Computed values

PBEsol predicts that Si-site S (11-fold site) in Fe3Al2Si3 [No. 2] (substituted fraction x = 1/12) has a substitutional energy of 1.41 eV.

LDA gives Ag-site Cu in NaAg3S2 [No. 227] (substituted fraction x = 1/12) (remark: doubtful: it includes the strain energy of another functional's geometry) a substitutional energy of -0.01 eV.